{"formula": "Nb3Bi", "sg": "Pm-3n", "xc": "DFT (r2SCAN)", "interband ε2 (0.5 eV)": 95, "interband ε2 (0.75 eV)": 56, "interband ε2 (1 eV)": 41, "interband ε2 (1.25 eV)": 35, "interband ε2 (1.5 eV)": 38, "interband ε2 (2 eV)": 30}
{"formula": "Rb3Dy3TeS8", "sg": "No. 166", "xc": "r²SCAN+rVV10", "electron density of states mass [m_e]": 1.2, "effective density of conduction states at 300 K [per cm³]": 3.4e+19, "distance to the next conduction band [eV]": 0.62, "hole mass [m_e]": 1.2, "hole density of states mass [m_e]": 5.2, "effective density of valence states at 300 K [per cm³]": 3e+20}